| Formula | Space group | Case | Method | Remark | Mean atomic volume [Å^3/atom] |
|---|---|---|---|---|---|
| 2H-vanadium(IV) selenide | - | - | DFT (LDA) | doubtful | 18.5 |
| Zr₂Ti₄Cu₃N₃ | C2/c | - | DFT (r2SCAN) | - | 12.9 |
| PuHCl₅ | C2/c | - | r2SCAN+rVV10 | - | 25.6 |
| Cd₂HgZnSe₄ | Cm | - | DFT (r2SCAN) | - | 27.4 |
| HfTiNbPt | P4mm | - | DFT (r2SCAN) | - | 17.6 |
| zincblende boron antimonide | - | - | vdW-DF-cx | - | 18.0 |
| NbMoS4 | R3m | 2 + 2 superlattice | r2SCAN+D3(BJ) | - | 18.5 |
| Zr₃NiGe₃ | C2/m | - | DFT (r2SCAN) | - | 17.4 |